Calculated properties

We ran DFT-r2SCAN on Ba2AuP [Cmcm] and found that its unit cell volume is 492.6 Å³ and its number of formula units Z is 4.
When ordered GaAs0.5P0.5 [P3m1] is calculated with PET-MAD-S 1.6 (machine-learned potential), the unit cell volume is 257.7 Å³ and the number of atoms in the cell is 12.
When SnSrHf2O6 [Amm2] is calculated with DFT-r2SCAN, the unit cell volume is 283.3 Å³ and the number of atoms in the cell is 20.
We ran WC on beta-Si3N4 [P63/m] and found that its unit cell volume is 147.7 Å³ and its number of formula units Z is 2.
When YLuN2 [P-3m1] is calculated with optB88-vdW, the unit cell volume is 168.3 Å³ and the number of atoms in the cell is 12.
We ran DFT-r2SCAN on TaAuAl [I4mm] and found that its unit cell volume (Z = 2) is 98.76 Å³.
We ran PET-OMAD-S+D3(BJ) (machine-learned potential) on Ge3N4 [I-43d] and found that its unit cell volume (Z = 4) is 310.9 Å³.
When CsBiIn2I6 [R3] is calculated with r2SCAN+rVV10, the unit cell volume (hexagonal axes) is 1414 Å³ and the number of formula units Z is 3.
When Sc2Ti2As3 [I213] is calculated with DFT-PBEsol, the unit cell volume (28 atoms) is 478.2 Å³ and the volume per atom is 17.08 Å³.
We ran HSE06+D3 on Hg3O2Cl2 [I213] and found that its unit cell volume is 629.2 Å³ and its number of formula units Z is 4.
We ran DFT-r2SCAN on ZrCu [Pm-3m] and found that its unit cell volume is 34.48 Å³ and its number of formula units Z is 1.
We ran DFT-PBE on half-Heusler HfNiSn and found that its unit cell volume (12 atoms) is 229.9 Å³ and its volume per atom is 19.16 Å³.